Simulation summary

* LaSn (Cmcm), (010) surface, ending in La over Sn: r²SCAN work function 2.4 eV
* ScKS$_2$ (R$\bar{3}$m): r²SCAN density of states effective mass for electrons 2.0 mₑ, effective DOS N$_c$ (T = 300 K) 6.9e+19 cm^-3, energy of the next conduction band above the lowest one 1.51 eV, effective mass of a hole (m*$_h$) 0.74 mₑ, hole DOS effective mass 1.6 mₑ, valence-band effective DOS at room temperature 5.1e+19 cm^-3